DFT results

crystal & space group & case & functional & cutoff frequency for 50% of the phonon heat transport [cm⁻¹] & cutoff frequency for 90% of the phonon heat transport [cm⁻¹] \\
\hline
LiH$_{2}$AsO$_{4}$ & Pna2$_{1}$, #33 & at T = 300 K & r2SCAN & 36 & 176 \\
CaGeSeO$_{6}$ & P-31c, #163 & at T = 300 K & r2SCAN & 95 & 203 \\
In$_{4}$GeS$_{4}$ & Pa-3, #205 & at T = 600 K & r2SCAN & 22 & 43 \\
BaO & P6$_{3}$/mmc, #194 & at T = 300 K & r2SCAN & 71 & 311 \\
In3AlSb4 & I-42m & at 300 K & r2SCAN+rVV10 & 28 & 63 \\
Fe6Ga5 & C2/m & at 600 K & r2SCAN & 51 & 168 \\
CoCr(BO$_{3}$)$_{2}$ & R-3, #148 & at T = 300 K & r2SCAN+U & 146 & 302 \\
V$_{2}$O$_{3}$F & Cmcm, #63 & at T = 300 K & r2SCAN+U & 102 & 274 \\
MgZr(BO$_{3}$)$_{2}$ & R-3, #148 & at T = 300 K & r2SCAN & 96 & 252 \\
CuFeAsO$_{6}$ & C2/c, #15 & at T = 600 K & r2SCAN+U & 90 & 275 \\
SrZnO$_{2}$ & Pnma, #62 & at T = 600 K & r2SCAN & 68 & 207 \\
SiSeS & P2$_{1}$/c, #14 & at T = 600 K & r2SCAN+rVV10 & 44 & 197 \\